DFT results

At the PBEsol on HSE06 bands with spin–orbit coupling level, InN shows a hole mobility at 300 K (in the basal plane) of 57.12 cm²/(V s), a hole mobility at 300 K (along c) of 41.62 cm²/(V s), a hole mobility at 300 K (in the strained plane, on average) of 57.12 cm²/(V s) and a hole mobility at 300 K (normal to the strained plane) of 41.62 cm²/(V s). In the lab, it shows a hole mobility of 30 cm²/(V s) (wurtzite, 300 K).
According to PBEsol on HSE06 bands with spin–orbit coupling, wurtzite ZnS has a hole mobility at 300 K (in the basal plane) of 46.04 cm²/(V s), a hole mobility at 300 K (along c) of 30.83 cm²/(V s), a hole mobility at 300 K (in the strained plane, on average) of 46.04 cm²/(V s) and a hole mobility at 300 K (normal to the strained plane) of 30.83 cm²/(V s). In the lab, ZnS (cubic, F-43m) shows a hole mobility of 0.001 m²/(V s) (298 K). In the lab, ZnS (phase not stated) shows a hole mobility of 10 cm²/(V s) (300 K, high purity). In the lab, ZnS (β, zincblende, F-43m) shows a hole mobility of 10 cm²/(V s).
According to PBEsol on HSE06 bands with spin–orbit coupling, AlBN2 (space group P-4m2) has a hole mobility at 300 K (in the basal plane) of 105.0 cm²/(V s), a hole mobility at 300 K (along c) of 64.61 cm²/(V s), a hole mobility at 300 K (in the strained plane, on average) of 84.80 cm²/(V s) and a hole mobility at 300 K (normal to the strained plane) of 105.0 cm²/(V s).
At the PBEsol on HSE06 bands with spin–orbit coupling level, Al2PAs (space group P-4m2) (remark: doubtful) shows a hole mobility at 300 K (in the basal plane) of 156.4 cm²/(V s), a hole mobility at 300 K (along c) of 136.1 cm²/(V s), a hole mobility at 300 K (in the strained plane, on average) of 156.4 cm²/(V s) and a hole mobility at 300 K (normal to the strained plane) of 136.1 cm²/(V s).
At the PBEsol on HSE06 bands with spin–orbit coupling level, w-BN shows a hole mobility at 300 K (in the basal plane) of 552.8 cm²/(V s), a hole mobility at 300 K (along c) of 366.3 cm²/(V s), a hole mobility at 300 K (in the strained plane, on average) of 459.6 cm²/(V s) and a hole mobility at 300 K (normal to the strained plane) of 552.8 cm²/(V s). When BN (cubic, F-43m) is measured, the hole mobility is 500 cm²/(V s) (300 K) and the hole mobility is 500 cm²/(V s) (300 K, p-type, acceptor concentration 5e18 cm-3).
According to PBEsol on HSE06 bands with spin–orbit coupling, ScInN2 (space group R-3m) (remark: doubtful) has a hole mobility at 300 K (in the basal plane) of 175.0 cm²/(V s), a hole mobility at 300 K (along c) of 79.26 cm²/(V s), a hole mobility at 300 K (in the strained plane, on average) of 127.1 cm²/(V s) and a hole mobility at 300 K (normal to the strained plane) of 175.0 cm²/(V s).